We ran PBEsol+DMFT on Zr2RuSi2 in P4/mbm and found that its electronic heat capacity coefficient γ is 3.905 mJ/(mol K²).
We ran PBEsol+DMFT on a (111) film of Hf3Si (about 7 Å thick, with Ti for the outermost Hf) and found that its electronic heat capacity coefficient γ is 18.588 mJ/(mol K²).
When BiPdOs in F-43m, #216 is calculated with PBEsol+DMFT, the electronic heat capacity coefficient γ is 4.422 mJ/(mol K²).
We ran PBEsol+DMFT on the (110) surface of NiAu2Zn in P4mm (4.0 Å film) and found that its electronic heat capacity coefficient γ is 8.100 mJ/(mol K²).
When MoW5N6 in P3m1, #156 (under biaxial strain of +2% in the (0001) plane) is calculated with PBEsol+DMFT, the electronic heat capacity coefficient γ is 18.61 mJ/(mol K²).
When CuCoTi4 in P4/mmm, #123 is calculated with PBEsol+DMFT, the electronic heat capacity coefficient γ is 13.488 mJ/(mol K²).
We ran PBEsol+DMFT on Co5Ti in Cmmm, #65 and found that its electronic heat capacity coefficient γ is 59.976 mJ/(mol K²).
When Ni2CaMgP2 in P-3m1, #164 is calculated with PBEsol+DMFT, the electronic heat capacity coefficient γ is 7.236 mJ/(mol K²).
We ran PBEsol+DMFT on Ni2WSi3 in Pmc21, #26 and found that its electronic heat capacity coefficient γ is 3.336 mJ/(mol K²).
We ran PBEsol+DMFT on AgTi in Pmma, #51 and found that its electronic heat capacity coefficient γ is 13.370 mJ/(mol K²).
When Ti2YGe4 in Immm, #71 is calculated with PBEsol+DMFT, the electronic heat capacity coefficient γ is 9.030 mJ/(mol K²).
When PdPtGe in P4/nmm, #129 is calculated with PBEsol+DMFT, the electronic heat capacity coefficient γ is 1.092 mJ/(mol K²).
When TiSe2 in P63mc, #186 (-3% biaxial strain in (0001), no Poisson relaxation) is calculated with PBEsol+DMFT, the electronic heat capacity coefficient γ is 2.838 mJ/(mol K²).
When CoNiP in P4/nmm (+3% biaxial strain in the (100) plane, other dimensions held) is calculated with PBEsol+DMFT, the electronic heat capacity coefficient γ is 1.746 mJ/(mol K²).
When TiHfC in Pmn21, #31 is calculated with PBEsol+DMFT, the electronic heat capacity coefficient γ is 4.854 mJ/(mol K²).
When a thin (001)-oriented layer of Sn6Fe4Y (≈9-Å-thick layer with the outermost Sn substituted by Ge, indices in the ordered crystal's lattice basis) is calculated with PBEsol+DMFT, the electronic heat capacity coefficient γ is 153.3 mJ/(mol K²).